PBEsol+DMFT run on Ru2CoAl2 (I4/mmm), (001) surface, 14.0 Å film finished: electronic heat capacity coefficient γ = 54.05 mJ/(mol K²)
PBEsol+DMFT run on C6MoSi4Zr (Pmm2, no. 25) finished: electronic heat capacity coefficient γ = 4.69 mJ/(mol K²)
PBEsol+DMFT run on ordered Zr0.8Ti0.2N (I4/m, no. 87) finished: electronic heat capacity coefficient γ = 2.264 mJ/(mol K²)
PBEsol+DMFT run on Ca3RuS6 (R-3c, no. 167) finished: electronic heat capacity coefficient γ = 14.72 mJ/(mol K²)